Computed values

DFT (r2SCAN) predicts that TbTaO4 (space group P2/c) has a constant-volume heat capacity (Cv, 50 K) of 19.2 J/(mol K), a constant-volume heat capacity (Cv, 100 K) of 49.2 J/(mol K), a constant-volume heat capacity (Cv, 200 K) of 90.6 J/(mol K), a constant-volume heat capacity (Cv, 298 K) of 113.4 J/(mol K), a constant-volume heat capacity (Cv, 600 K) of 138.0 J/(mol K) and a constant-volume heat capacity (Cv, 1000 K) of 145.2 J/(mol K).
PET-OMAD-S (machine-learned potential) predicts that SrCa2S3 (space group P-3m1) has a lowest ω_opt(Γ) (< 0 if imaginary) of 104.4 cm^-1, a mean linear thermal expansivity at room temperature of 13.97 ppm/K, a basal-plane linear expansion coefficient α_⊥ at room temperature of 13.16 ppm/K, a linear thermal expansion coefficient parallel to the c axis at room temperature of 15.59 ppm/K, a macroscopic Grüneisen parameter at room temperature of 1.456 and a C_P(T = 300 K) of 142.32 J/(mol K).
DFT (r2SCAN) gives LaAu₅Zn intermetallic (space group I4̄m2) a hull distance of 2 meV atom⁻¹, a crystal binding energy relative to isolated atoms of 3.76 eV atom⁻¹, a DOS at the Fermi level of 0.36 per eV per atom, a band-structure Sommerfeld coefficient γ_band of 5.95 mJ/(mol K²), a ρ_calc of 14.41 g/cm³ and a spin-orbit-corrected formation energy per atom of -0.549 eV atom⁻¹.
r²SCAN+rVV10 predicts that Cs4NaPu3Br12 (space group Im-3m) has a hull distance of 6 meV atom⁻¹, a crystal binding energy relative to isolated atoms of 3.61 eV atom⁻¹, a DOS at the Fermi level of 0.45 per eV per atom, a band-structure Sommerfeld coefficient γ_band of 21.4 mJ/(mol K²), a ρ_calc of 4.81 g/cm³ and a spin-orbit-corrected formation energy per atom of -1.918 eV atom⁻¹.
r²SCAN+rVV10 predicts that platinum(IV) selenide (PtSe2) (space group R3̄m) has a S_vib at 50 K of 11.1 J/(mol K), a S_vib at 100 K of 33.9 J/(mol K), a S_vib at 200 K of 74.1 J/(mol K), a S_vib at 298 K of 101.4 J/(mol K), a S_vib at 600 K of 152.1 J/(mol K) and a S_vib at 1000 K of 189.9 J/(mol K).
DFT (r2SCAN) gives Fe4Co3Rh (space group P4/mmm) a hull distance of 20 meV atom⁻¹, a crystal binding energy relative to isolated atoms of 4.99 eV atom⁻¹, a DOS at the Fermi level of 0.47 per eV per atom, a band-structure Sommerfeld coefficient γ_band of 8.80 mJ/(mol K²) and a ρ_calc of 8.72 g/cm³.
DFT (r2SCAN) gives Y₃Mg₂ intermetallic (space group R3̄c) a hull distance of 97 meV atom⁻¹, a crystal binding energy relative to isolated atoms of 3.15 eV atom⁻¹, a DOS at the Fermi level of 1.00 per eV per atom, a band-structure Sommerfeld coefficient γ_band of 11.75 mJ/(mol K²) and a ρ_calc of 3.58 g/cm³.
DFT (r2SCAN) predicts that HfPdPtGa (space group F-43m) has a hull distance of 100 meV atom⁻¹, a crystal binding energy relative to isolated atoms of 5.61 eV atom⁻¹, a DOS at the Fermi level of 0.47 per eV per atom, a band-structure Sommerfeld coefficient γ_band of 4.44 mJ/(mol K²), a ρ_calc of 13.96 g/cm³ and a spin-orbit-corrected formation energy per atom of -0.854 eV atom⁻¹.
r²SCAN+rVV10 gives non-crystalline In₂O₃/Ga₂O₃-doped ZnO (12 mol% In₂O₃ and 7.8 mol% Ga₂O₃) (remark: a learned potential made the glass) a phonon contribution to the entropy at room temperature of 2.78 k_B per atom and a ZPE of 59.5 meV atom⁻¹.
DFT (r2SCAN) gives HfTiCr₄ intermetallic (space group F4̄3m) a hull distance of 100 meV atom⁻¹, a crystal binding energy relative to isolated atoms of 4.07 eV atom⁻¹, a DOS at the Fermi level of 0.49 per eV per atom, a band-structure Sommerfeld coefficient γ_band of 6.96 mJ/(mol K²), a ρ_calc of 8.62 g/cm³ and a spin-orbit-corrected formation energy per atom of 0.092 eV atom⁻¹.
r²SCAN+rVV10, harmonic, at constant volume gives GeBrF (space group Pna21) a C_v (r2SCAN, harmonic, T = 298 K) of 69.6 J/(mol K).
DFT (r2SCAN) gives La₃Mg₂Sn intermetallic (space group Cmmm) a hull distance of 54 meV atom⁻¹, a crystal binding energy relative to isolated atoms of 3.47 eV atom⁻¹, a DOS at the Fermi level of 1.02 per eV per atom, a band-structure Sommerfeld coefficient γ_band of 14.40 mJ/(mol K²), a ρ_calc of 5.18 g/cm³ and a spin-orbit-corrected formation energy per atom of -0.395 eV atom⁻¹.
DFT (r2SCAN) gives Ag2Au2Zn7 (space group C2/m) a hull distance of 32 meV atom⁻¹, a crystal binding energy relative to isolated atoms of 2.19 eV atom⁻¹, a DOS at the Fermi level of 0.23 per eV per atom, a band-structure Sommerfeld coefficient γ_band of 5.9 mJ/(mol K²), a ρ_calc of 10.63 g/cm³ and a spin-orbit-corrected formation energy per atom of -0.117 eV atom⁻¹.
PET-MAD, harmonic, on a structure that the potential relaxed and DFT didn't gives Ca₂Y₂O₅ (calcium yttrium oxide) (space group Pbam) an upper-to-lower edge frequency ratio of the lowest phonon band gap (machine-learning potential, 1 if no gap) of 1, a vibrational zero-point energy calculated with a machine learning force field of 55.3 meV atom⁻¹ and a vibrational entropy at 298 K from a machine-learning potential of 189.0 J/(mol K).
DFT (r2SCAN) predicts that Sc₆CoSn₂ intermetallic (space group P6̄2m) has a hull distance of 27 meV atom⁻¹, a crystal binding energy relative to isolated atoms of 4.42 eV atom⁻¹, a DOS at the Fermi level of 0.77 per eV per atom, a band-structure Sommerfeld coefficient γ_band of 16.38 mJ/(mol K²), a ρ_calc of 4.76 g/cm³ and a spin-orbit-corrected formation energy per atom of -0.491 eV atom⁻¹.
r²SCAN, harmonic, at constant volume predicts that La3Sn (space group Pm-3m) has a C_v (r2SCAN, harmonic, T = 298 K) of 98.8 J/(mol K).